DFT results

Compound & Space group & Case & Theory & AMSET-predicted Seebeck coefficient α at n$_{h}$ = 10¹⁹ cm⁻³ and T = 600 K [uV/K] & Maximum p-type power factor at 600 K from AMSET [μW/(cm K²)] & p-type PF_max (AMSET, best axis, 600 K) [μW/(cm K²)] & AMSET p-type PF_best/PF_worst at 600 K and the optimal doping for the best axis & Maximum p-type thermoelectric figure of merit at 600 K (assumed κ$_{L}$) \\
\hline
Ag2InAlTe4 & I-4 & temperature: 600, bands: hse06, carriers: holes, doping: 19 & AMSET without the carriers' screening of phonons (r²SCAN's bands fitted to HSE06's, with spin-orbit coupling) & 382 & 14.8 & 14.9 & 1.0 & 0.59 \\